DFT results

Compound; Symmetry; Functional; Result
orthorhombic Zn₂AsI; Pmmn, No. 59; r2SCAN+rVV10; "unit cell volume (8 atoms) 205.4 Å³; volume per atom 25.67 Å³"
Ta6VFe; I4/mmm; DFT (r2SCAN); "unit cell volume 262.5 Å³; number of atoms in the cell 16"
trigonal Nb₃TaC₂As₂; P3m1, No. 156; DFT (r2SCAN); "unit cell volume 114.6 Å³; number of formula units Z 1; volume per atom 14.33 Å³"
monoclinic Ni₂VTiSiGe₃; C2/m, No. 12; MACE-MPA-0 (machine-learned potential); "unit cell volume (16 atoms) 214.0 Å³; volume per atom 13.37 Å³"